Simulation summary

compound, symmetry, theory, number of electrons outside the atoms per formula unit
Ba2Mg16Zn, R3m, DFT (r2SCAN), 0.97
Sr3Ca2P3, P63/mcm, r2SCAN+rVV10, 0.39